First-principles data

r2SCAN+rVV10 run on In2Se4Zn (space group I-4, no. 82) finished: modulus of rigidity (G) = 20 GPa, elastic modulus = 51 GPa
r2SCAN run on AgAuSi2Y (space group I-4m2, no. 119) finished: modulus of rigidity (G) = 57.4 GPa, elastic modulus = 148 GPa, ν = 0.29, ρ = 8.17 g cm⁻³, incompressibility K = 117 GPa, universal elastic anisotropy (AU) = 0.19
r2SCAN run on FeIrTi2 (space group P4/mmm, no. 123) finished: modulus of rigidity (G) = 87.7 GPa, elastic modulus = 227 GPa, ν = 0.30, ρ = 10 g cm⁻³, incompressibility K = 186 GPa, universal elastic anisotropy (AU) = 0.03
r2SCAN run on AsSc3Se2 (space group Immm, no. 71) finished: modulus of rigidity (G) = 53.0 GPa, elastic modulus = 132 GPa, ν = 0.25, ρ = 4.97 g cm⁻³, incompressibility K = 86.9 GPa, universal elastic anisotropy (AU) = 0.72
r2SCAN run on NiRh2Zn (space group I-4m2, no. 119) finished: modulus of rigidity (G) = 83.1 GPa, elastic modulus = 222 GPa, ν = 0.33, ρ = 10.7 g cm⁻³, incompressibility K = 221 GPa, universal elastic anisotropy (AU) = 0.90
r2SCAN+rVV10 run on Ga2O6Sr3 (space group P2_1, no. 4) finished: modulus of rigidity (G) = 32 GPa, elastic modulus = 83 GPa
r2SCAN run on Ca4BiAsO (space group I4mm) finished: modulus of rigidity (G) = 37.4 GPa, elastic modulus = 90.2 GPa, ν = 0.21, ρ = 4.39 g cm⁻³, incompressibility K = 50.8 GPa, universal elastic anisotropy (AU) = 0.09
r2SCAN+rVV10 run on TeO2 (space group C2/c) finished: modulus of rigidity (G) = 25.5 GPa, elastic modulus = 62.2 GPa, ν = 0.22, ρ = 5.77 g cm⁻³, incompressibility K = 29.2 GPa, universal elastic anisotropy (AU) = 2.8; vs expt.: TeO2 (P41212): Young's modulus = 45 GPa, Poisson's ratio = 0.33; TeO2 (paratellurite, P41212): density = 6.018 g/cm³ (298 K, X-ray diffraction), bulk modulus = 44.4 GPa (powder, isothermal, diamond anvil cell XRD); TeO2 (tetragonal, P41212): shear modulus = 18.99 GPa (298 K, Hill average from single-crystal constants, ultrasonic pulse)